| formula | symmetry | functional | result |
|---|---|---|---|
| B2 Ba2 Ca1 O6 | R-3m, no. 166 | LDA | volume of the unit cell (hexagonal axes, 33 atoms) 429.1 Å³ |
| Al1 Cu3 Fe8 O16 | P-4m2, no. 115 | r2SCAN+U | volume of the unit cell (Z = 1) 298.2 Å³ |
| Ag1 As2 Na5 | Pmmn, no. 59 | r2SCAN | volume of the unit cell 369.1 Å³; number of atoms in the cell 16 |
| Lu1 O9 Sb3 | P21/m, no. 11 | r2SCAN | volume of the unit cell 312.3 Å³; number of atoms in the cell 26 |
| Ca1 Mg1 O4 | P21/c, no. 14 | r2SCAN+rVV10 | volume of the unit cell (12 atoms) 131.2 Å³ |
| SnGe2SeTe2 | Immm | PBEsol | volume of the unit cell 310.9 Å³; number of atoms in the cell 12 |
| austenitic Ni2MnGa | - | PBEsol | volume of the unit cell 186.2 Å³; number of formula units Z 4 |
| Ba3SrSn8 | Pmn21 | PET-OMAD-S (machine-learned potential) | volume of the unit cell 813.6 Å³; number of formula units Z 2 |
| Al1 In2 N4 Sc1 | I-4, no. 82 | PET-OMat-S (machine-learned potential) | volume of the unit cell (16 atoms) 227.3 Å³ |
| B4 Be1 | Pnma, no. 62 | r2SCAN | volume of the unit cell 165.4 Å³; number of atoms in the cell 20 |
| As6 Cd1 Ge3 Zn2 | C2, no. 5 | HSE06 | volume of the unit cell 566.9 Å³; number of formula units Z 2 |
| Co3 Ni1 O8 Tl1 | C2/m, no. 12 | r2SCAN+U | volume of the unit cell 302.4 Å³; number of atoms in the cell 26 |